DFT results

r2SCAN predicts that monoclinic CuF3H (No. 14) has a distance to the next valence band of its spin of 0.00 eV.
r2SCAN+rVV10 predicts that rhombohedral Br3Yb (No. 148) has a distance to the next valence band of its spin of 0.00 eV.
r2SCAN+U gives monoclinic CoO4P (No. 4) a distance to the next valence band of its spin of 0.00 eV.
r2SCAN+rVV10 gives triclinic C10H6Cl4CuF2N2 (No. 2) a distance to the next valence band of its spin of 0.07 eV.
r2SCAN+U predicts that 8H-BaMnO3 (P63/mmc) has a distance to the next valence band of its spin of 0.00 eV.
r2SCAN predicts that Na2NpO2Cl4 (C2/m) has a distance to the next valence band of its spin of 0.86 eV and a distance to the valence top of the other spin of 0.84 eV.
r2SCAN predicts that monoclinic K3O6Rb2Ru (No. 12) has a distance to the next valence band of its spin of 0.55 eV.
r2SCAN+rVV10 gives monoclinic C5H9BCl3CuNO3 (No. 9) a distance to the next valence band of its spin of 0.00 eV.
r2SCAN+rVV10 predicts that KAgPuBr6 (P-31c) has a distance to the next valence band of its spin of 0.01 eV.
r2SCAN gives rhombohedral Be2CsCuF8 (No. 148) a distance to the next valence band of its spin of 0.00 eV and a distance to the valence top of the other spin of 0.05 eV.
r2SCAN+U gives monoclinic MnO4V (No. 8) a distance to the next valence band of its spin of 0.00 eV.
r2SCAN+U predicts that Sr2GdUO6 (Fm-3m) has a distance to the next valence band of its spin of 1.15 eV and a distance to the valence top of the other spin of 1.48 eV.
r2SCAN+U+rVV10 gives triclinic Cl5Cs3Ni (No. 2) a distance to the next valence band of its spin of 0.00 eV.
r2SCAN predicts that trigonal F6K2Tc (No. 164) has a distance to the next valence band of its spin of 0.01 eV.
r2SCAN+rVV10 gives HgIn5Br6 (C2/m) a distance to the next valence band of its spin of 0.73 eV.
r2SCAN predicts that cubic BaF6Np (No. 225) has a distance to the next valence band of its spin of 0.00 eV.
r2SCAN+U+rVV10 gives tetragonal I6Rb2W (No. 87) a distance to the next valence band of its spin of 0.00 eV.
r2SCAN+U gives triclinic Fe2Li6O7 (No. 2) a distance to the next valence band of its spin of 0.00 eV.
r2SCAN+U+rVV10 predicts that triclinic Ag2Cl8CrRb (No. 2) has a distance to the next valence band of its spin of 0.13 eV.
r2SCAN+U predicts that rhombohedral K2MnO8Sn3 (No. 160) has a distance to the next valence band of its spin of 0.13 eV.
r2SCAN+U gives trigonal F6MgNi2 (No. 162) a distance to the next valence band of its spin of 0.00 eV.
r2SCAN+U gives monoclinic NiO4P (No. 14) a distance to the next valence band of its spin of 0.00 eV.
r2SCAN gives rhombohedral HgIrO6Sr2 (No. 148) a distance to the next valence band of its spin of 0.09 eV.
r2SCAN+U+rVV10 predicts that Tl3CoBr5 (I4/mcm) has a distance to the next valence band of its spin of 0.00 eV.
r2SCAN predicts that tetragonal Cu2GdO2TbTe2 (No. 99) has a distance to the next valence band of its spin of 0.00 eV.
r2SCAN predicts that orthorhombic BaCuO7Po2 (No. 40) has a distance to the next valence band of its spin of 0.00 eV.
r2SCAN+U+rVV10 predicts that Tl2Co3Cl8 (C2/m) has a distance to the next valence band of its spin of 0.23 eV.
r2SCAN+U predicts that triclinic O12Tb5V2 (No. 2) has a distance to the next valence band of its spin of 1.07 eV.
r2SCAN+rVV10 predicts that monoclinic FeFrS2 (No. 15) has a distance to the next valence band of its spin of 0.06 eV.
r2SCAN gives Li3CuF7 (Cm) a distance to the next valence band of its spin of 0.19 eV.
r2SCAN+U gives orthorhombic GaMnO5Sr2 (No. 69) a distance to the next valence band of its spin of 0.10 eV.
r2SCAN+rVV10 gives monoclinic CeRb3Sb2Te6 (No. 12) a distance to the next valence band of its spin of 0.70 eV and a distance to the valence top of the other spin of 0.70 eV.